{"compound": "(100) monoclinic Ba2Ni2ClF7 surface", "space_group": "P2_1/m, no. 11", "system": "terminated by 2 F, with 2 F and Ba beneath, from the bulk band edges", "method": "r2SCAN+U", "VBM depth below vacuum [eV]": 6.94}
{"compound": "(0001) rhombohedral HgGa2Se2 surface", "space_group": "R-3m, no. 166", "system": "terminated by half a plane of Hg, with Se beneath, from the bulk band edges", "method": "HSE06", "VBM depth below vacuum [eV]": 5.71}
{"compound": "(100) monoclinic Sr2Mn2SnO8 surface", "space_group": "C2/m, no. 12", "system": "Sr-terminated, with 4 O beneath, from the bulk band edges", "method": "HSE06", "VBM depth below vacuum [eV]": 3.49}
{"compound": "(110) orthorhombic NH4BePO4 surface", "space_group": "Pna2_1, no. 33", "system": "terminated by half a plane of O, with 2 H beneath, from the bulk band edges", "method": "HSE06", "VBM depth below vacuum [eV]": 7.50}
{"compound": "Ca2Bi", "space_group": "I4/mmm", "system": "(101) surface, ending in half a plane of Ca over Ca and Bi, from the bulk band edges", "method": "r2SCAN+rVV10", "VBM depth below vacuum [eV]": 2.75}
{"compound": "(10-11) rhombohedral LiNO3 surface", "space_group": "R-3c, no. 167", "system": "terminated by half a plane of LiO2, with NO beneath, from the bulk band edges", "method": "r2SCAN", "VBM depth below vacuum [eV]": 7.73}
{"compound": "(001) orthorhombic KY2CuS4 surface", "space_group": "Cmcm, no. 63", "system": "terminated by half a plane of KCuS, with S beneath, from the bulk band edges", "method": "r2SCAN", "VBM depth below vacuum [eV]": 4.63}
{"compound": "LiCl", "system": "(110) film, about 12 Å thick, with Ag for the outermost Li", "method": "HSE06", "VBM depth below vacuum [eV]": 6.73}
{"compound": "(10-10) rhombohedral CuPtF6 surface", "space_group": "R-3, no. 148", "system": "5.8 Å film", "method": "r2SCAN+rVV10", "VBM depth below vacuum [eV]": 8.86}
{"compound": "lithium gallosilicate bromide sodalite (Li4Ga3Si3O12Br)", "system": "(110) surface, terminated by half a plane of Li2Br, with O beneath, from the bulk band edges", "method": "HSE06", "VBM depth below vacuum [eV]": 8.59}
{"compound": "Ra5Nb4O15", "space_group": "P-3m1", "system": "(0001) surface", "method": "r2SCAN+rVV10", "VBM depth below vacuum [eV]": 4.91}
{"compound": "(010) orthorhombic Sr2Fe3O3Se2 surface", "space_group": "Pbam, no. 55", "system": "Se-terminated, with Sr beneath, from the bulk band edges", "method": "r2SCAN", "VBM depth below vacuum [eV]": 3.27}